First-principles data

r2SCAN+rVV10 gives Y₈Sb₃PTe₄ (space group R3̄m) a modulus of elasticity in shear of 40.8 GPa, a Young's modulus of 102 GPa, a Poisson ratio of 0.25, a mass density of 5.90 g/cm³, a bulk modulus under hydrostatic loading of 68.1 GPa and a universal elastic anisotropy (AU) of 1.2.

r2SCAN+rVV10 gives Sc₄GeTe₃ (space group Pm3̄m) a modulus of elasticity in shear of 44 GPa and a Young's modulus of 111 GPa.

DFT-r2SCAN predicts that MnAl2 (space group Cmmm) has a modulus of elasticity in shear of 75.9 GPa, a Young's modulus of 180 GPa, a Poisson ratio of 0.18, a mass density of 4.21 g/cm³, a bulk modulus under hydrostatic loading of 93.9 GPa and a universal elastic anisotropy (AU) of 0.11.

DFT-r2SCAN gives Be₄MgO₅ (space group R3m) a modulus of elasticity in shear of 120 GPa and a Young's modulus of 298 GPa.

DFT-r2SCAN gives Pt₃Co₈ (space group I4/mmm) a modulus of elasticity in shear of 101 GPa and a Young's modulus of 262 GPa.

DFT-r2SCAN gives W2Mo6Cr (space group P-3m1) a modulus of elasticity in shear of 129 GPa, a Young's modulus of 331 GPa, a Poisson ratio of 0.28, a mass density of 12 g/cm³, a bulk modulus under hydrostatic loading of 255 GPa and a universal elastic anisotropy (AU) of 0.21.

DFT-r2SCAN gives LaSi₂P₆ (space group Cmc2₁) a modulus of elasticity in shear of 40.8 GPa, a Young's modulus of 101 GPa, a Poisson ratio of 0.24, a mass density of 3.34 g/cm³, a bulk modulus under hydrostatic loading of 64.7 GPa and a universal elastic anisotropy (AU) of 0.27.

r2SCAN+rVV10 gives Nb₅Ta₆ (space group C2/m) a modulus of elasticity in shear of 52 GPa and a Young's modulus of 144 GPa.

DFT-r2SCAN predicts that Zr₆ON (space group R32) has a modulus of elasticity in shear of 66.0 GPa, a Young's modulus of 171 GPa, a Poisson ratio of 0.30, a mass density of 6.61 g/cm³, a bulk modulus under hydrostatic loading of 139 GPa and a universal elastic anisotropy (AU) of 0.22.

DFT-r2SCAN gives ErRhIn (space group P-62m) a modulus of elasticity in shear of 31.3 GPa, a Young's modulus of 85.9 GPa, a Poisson ratio of 0.37, a mass density of 10.3 g/cm³, a bulk modulus under hydrostatic loading of 110 GPa and a universal elastic anisotropy (AU) of 0.61.

r2SCAN+rVV10 gives Hf₃CBi₂ (space group Immm) a modulus of elasticity in shear of 35.9 GPa, a Young's modulus of 89.7 GPa, a Poisson ratio of 0.25, a mass density of 11.9 g/cm³, a bulk modulus under hydrostatic loading of 42.9 GPa and a universal elastic anisotropy (AU) of 3.0.

DFT (LDA) predicts that ZnAuRb (space group P3̄m1) has a modulus of elasticity in shear of 10 GPa and a Young's modulus of 26 GPa.

r2SCAN+U predicts that Pt₃MnO₆ (space group Cmmm) has a modulus of elasticity in shear of 76.7 GPa, a Young's modulus of 206 GPa, a Poisson ratio of 0.34, a mass density of 10.7 g/cm³, a bulk modulus under hydrostatic loading of 216 GPa and a universal elastic anisotropy (AU) of 0.99.

DFT-r2SCAN gives Bi₂CaB₄O₁₀ (space group P1̄) a modulus of elasticity in shear of 29.3 GPa, a Young's modulus of 76.4 GPa, a Poisson ratio of 0.30, a mass density of 5.45 g/cm³, a bulk modulus under hydrostatic loading of 61.1 GPa and a universal elastic anisotropy (AU) of 3.5.

DFT-r2SCAN gives SnY₄PS₂ (space group P2/m) a modulus of elasticity in shear of 49.6 GPa, a Young's modulus of 123 GPa, a Poisson ratio of 0.24, a mass density of 4.93 g/cm³, a bulk modulus under hydrostatic loading of 77.5 GPa and a universal elastic anisotropy (AU) of 0.63.

DFT-r2SCAN predicts that GaIn₂Pd₄Ca (space group R3̄m) has a modulus of elasticity in shear of 23.5 GPa, a Young's modulus of 63.2 GPa, a Poisson ratio of 0.35, a mass density of 8.81 g/cm³, a bulk modulus under hydrostatic loading of 45.2 GPa and a universal elastic anisotropy (AU) of 3.1.